NASICON-type BaZr₄(PO₄)₆
functional: DFT-r2SCAN
entropy of lattice vibrations at 50 K: 60 J/(mol K)
entropy of lattice vibrations at 100 K: 178 J/(mol K)
entropy of lattice vibrations at 200 K: 420 J/(mol K)
entropy of lattice vibrations at 298 K: 623 J/(mol K)
entropy of lattice vibrations at 600 K: 1092 J/(mol K)
entropy of lattice vibrations at 1000 K: 1498 J/(mol K)

Ag3Sn with Zn on 6 of 18 Ag sites and Al on 3 of 6 Sn sites
functional: DFT-r2SCAN
volume change relative to the constituent elements: -2.59 %
formation energy: 0.0120 eV/atom
energy above competing phases: 0.036 eV/atom

Ca1 Si1 Zn1 in Pnma, #62
functional: DFT-r2SCAN
energy above the hull (EAH): 42 meV per atom
energy of cohesion: 3.23 eV atom⁻¹
DOS(EF): 0.13 per eV per atom
γ_bare: 0.90 mJ/(mol K²)
theoretical density: 3.75 g cm⁻³

Sr14Al8As3 in R-3
functional: DFT-r2SCAN
energy above the hull (EAH): 4 meV per atom
energy of cohesion: 3.07 eV atom⁻¹
DOS(EF): 0.31 per eV per atom
γ_bare: 18.5 mJ/(mol K²)
theoretical density: 3.39 g cm⁻³

Al3 Ge2 La3 Pt1 in P-62m, #189
functional: DFT-r2SCAN
energy above the hull (EAH): 61 meV per atom
energy of cohesion: 4.89 eV atom⁻¹
DOS(EF): 0.53 per eV per atom
γ_bare: 11.34 mJ/(mol K²)
theoretical density: 6.80 g cm⁻³
formation energy E_f calculated with spin–orbit coupling (SOC): -0.890 eV atom⁻¹

Au1 Sr3 Zn3 in C2/m, #12
functional: DFT-r2SCAN
energy above the hull (EAH): 30 meV per atom
energy of cohesion: 2.26 eV atom⁻¹
DOS(EF): 0.69 per eV per atom
γ_bare: 11.41 mJ/(mol K²)
theoretical density: 5.45 g cm⁻³
formation energy E_f calculated with spin–orbit coupling (SOC): -0.381 eV atom⁻¹

S3 Se7 V2 Zr3 in P3m1, #156
functional: PBEsol+DMFT
electronic specific-heat coefficient γ: 87.96 mJ/(mol K²)

Mo4 Ta1 W5 in P4/mmm, #123
functional: DFT-r2SCAN
energy above the hull (EAH): 22 meV per atom
energy of cohesion: 7.07 eV atom⁻¹
DOS(EF): 0.44 per eV per atom
γ_bare: 10.3 mJ/(mol K²)
theoretical density: 15.43 g cm⁻³
formation energy E_f calculated with spin–orbit coupling (SOC): -0.037 eV atom⁻¹

Eu2Sn3O8 in C2/m
functional: DFT-r2SCAN
energy above the hull (EAH): 68 meV per atom
energy of cohesion: 5.14 eV atom⁻¹
DOS(EF): 0.46 per eV per atom
γ_bare: 14.0 mJ/(mol K²)
theoretical density: 6.79 g cm⁻³
formation energy E_f calculated with spin–orbit coupling (SOC): -2.305 eV atom⁻¹

CuAl2-type iron digermanide (FeGe2), under 6 GPa pressure
functional: PBEsol+DMFT
electronic specific-heat coefficient γ: 27.399 mJ/(mol K²)

F6 Ni2 Sr1 in P-31m, #162
functional: r²SCAN+U
heat capacity at 50 K and constant volume: 38.7 J/(mol K)
heat capacity at 100 K and constant volume: 94.5 J/(mol K)
heat capacity at 200 K and constant volume: 164.7 J/(mol K)
heat capacity at 298 K and constant volume: 192.6 J/(mol K)
heat capacity at 600 K and constant volume: 216.0 J/(mol K)
heat capacity at 1000 K and constant volume: 221.4 J/(mol K)

La3ScSb5 in P63/mcm
functional: r²SCAN+rVV10
energy above the hull (EAH): 0.0 meV per atom
energy of cohesion: 4.71 eV atom⁻¹
DOS(EF): 0.27 per eV per atom
γ_bare: 5.67 mJ/(mol K²)
theoretical density: 6.94 g cm⁻³
formation energy E_f calculated with spin–orbit coupling (SOC): -1.285 eV atom⁻¹